With Boltzmann equation in r2SCAN+U, with Ge's mass set to 180.9, we obtain for spinel nickel germanate (temperature: 600, mass of: Ge, mass: 180.9) (remark: without scattering by spins) a lattice thermal conductivity along the b axis at 600 K (BTE, r2SCAN+U) with the atomic mass of one element modified of 14.54 W m-1 K-1 and a r²SCAN+U Boltzmann transport lattice thermal conductivity κ_lat along c at 600 K with one element assigned a different mass of 14.54 W m-1 K-1.